Computed values

Compound & Symmetry & Functional & Result & measured \\
\hline
AuRb$_2$Sb & Cmcm & r²SCAN & density 5.35 g/cm³; energy above competing phases -42 meV/atom; cohesive energy 2.47 eV/atom & - \\
rhombohedral Bi2Te3 & R-3m & r2SCAN+rVV10 & density 7.59 g/cm³; energy above competing phases -64 meV/atom; cohesive energy 2.79 eV/atom & density = 7.7 g/cm³ (300 K), cohesive energy = 2.34 eV per atom (heats of formation) \\
Sc2ZrAg & P4/mmm & r²SCAN & density 5.49 g/cm³; energy above competing phases 29 meV/atom; cohesive energy 4.27 eV/atom; states at Fermi level 1.00 per eV per atom & - \\
SnCaS$_2$ & I4$_1$/amd & vdW-DF-cx & density 3.95 g/cm³; energy above competing phases 39 meV/atom & - \\
La3Lu4Th4 & I4/mmm & r²SCAN & density 9.57 g/cm³; energy above competing phases 48 meV/atom; cohesive energy 4.76 eV/atom; states at Fermi level 1.42 per eV per atom & - \\
RbBO$_2$ & Fd$\bar{3}$m & LDA & density 5.19 g/cm³ & - \\
Sr$_2$As$_2$O$_3$Se$_2$ & C2/c & r²SCAN & density 4.24 g/cm³; cohesive energy 4.22 eV/atom & - \\
GdPd2Ga3 & P6/mmm & r²SCAN & density 9.19 g/cm³; cohesive energy 4.22 eV/atom; states at Fermi level 0.35 per eV per atom & - \\